At the r²SCAN+rVV10 level, AgCdBr4 in P2/m shows a hull distance of 31 meV/atom, a cohesive energy of 2.39 eV atom⁻¹ and a ρ of 5.34 g/cm^3. According to r²SCAN+U, Ba₃Al₂UO₈ in P3̄m1, trigonal has a hull distance of 52 meV/atom and a ρ of 6.08 g/cm^3.